Calculated properties

Task: estimate the SevenNet-0 (machine-learned potential) result for ZnTiF6 (zinc hexafluorotitanate) (P-31c, No. 163) (remark: without LO-TO splitting).
Answer: highest zone-center phonon frequency 686 cm-1

Task: estimate the PBEsol result for CsNaS2 (Imm2) (remark: without LO-TO splitting).
Answer: highest zone-center phonon frequency 477 cm-1

Q: What does PET-OMat-S (machine-learned potential) give for C2Si2Ta3Ti (P3m1, No. 156) (remark: without LO-TO splitting)?
A: The highest zone-center phonon frequency is 640 cm-1.

Q: What does r²SCAN give for Al3Co2Ni (P4/mmm, No. 123) (remark: without LO-TO splitting)?
A: The highest zone-center phonon frequency is 403 cm-1.

Task: estimate the PBEsol result for CaCrMnP2 (I-4m2, No. 119) (biaxially strained by +1.5% in the (100) plane) (remark: without LO-TO splitting).
Answer: highest zone-center phonon frequency 413 cm-1

Task: estimate the PET-OMAD-S (machine-learned potential) result for CdNa2S2 (P3m1, No. 156) (remark: without LO-TO splitting).
Answer: highest zone-center phonon frequency 305 cm-1

Task: estimate the r2SCAN+rVV10 result for AlIn2S6Y (C2/c, No. 15) (remark: without LO-TO splitting).
Answer: highest zone-center phonon frequency 484 cm-1

Task: estimate the MACE-MPA-0 (machine-learned potential) result for GeO8Sb2Sr (C2/m, No. 12) (remark: without LO-TO splitting).
Answer: highest zone-center phonon frequency 776 cm-1

Task: estimate the PET-MAD-S 1.6 (machine-learned potential) result for Ag2CdGeTe4 (I-4, No. 82) (remark: without LO-TO splitting).
Answer: highest zone-center phonon frequency 204 cm-1

Task: estimate the PBEsol result for As3B4GaPSb (P1, No. 1) (uniaxially strained by -2.4% along [100]) (remark: without LO-TO splitting).
Answer: highest zone-center phonon frequency 709 cm-1

Task: estimate the HSE06 result for Li4SSe3 (P3m1, No. 156) (+1.8% shear deformation between [0001] and [11-20]) (remark: without LO-TO splitting).
Answer: highest zone-center phonon frequency 376 cm-1

Q: What does EAM (force field) give for Au8Zr (I4/mmm, No. 139) (remark: without LO-TO splitting)?
A: The highest zone-center phonon frequency is 154 cm-1.